Computed values

Crystal  Space group  Method  Result
TiNbGe2Si2  F222  HSE06  cell volume (Z = 4) 359.5 Å³
rutile-type manganese difluoride  -  r2SCAN  cell volume 78.00 Å³; number of atoms in the cell 6
rhombohedral germanium monoselenide  -  optB86b-vdW  cell volume (hexagonal axes, Z = 3) 137.8 Å³
KNa3F4  Pm-3m  PBEsol  cell volume (8 atoms) 115.8 Å³; volume per atom 14.47 Å³